Simulation summary

| compound | space group | method | formation energy per atom [eV atom⁻¹] |
|---|---|---|---|
| VNiPt4 | C2/m | r2SCAN | -0.3 |
| BiRuS (bismuth ruthenium sulfide) | P21/c | r2SCAN | -0.4 |
| Ca2Pt3Al | R-3m | r2SCAN | -1.1 |
| Ta6Nb4O7 (tantalum niobium oxide) | P4/mmm | r2SCAN | -1.8 |
| Fr4CdBi2 | R-3m | r2SCAN+rVV10 | -0.5 |
| ThRh4B4 (thorium rhodium boride) | P42/nmc | PBEsol | -0.6 |
| Sr2IrAl intermetallic | R3m | optB86b-vdW | -0.4 |
| Y2Sc3Se5 | P3m1 | r2SCAN | -1.9 |